{"compound": "In3SeS3", "space_group": "R3m", "system": "wavelength: 555, thickness: 200", "method": "PBEsol, for the best-conducting or the mean polarisation", "threshold energy for interband transitions to give ε″ = 1 (most conductive or averaged polarisation) [eV]": 1.15}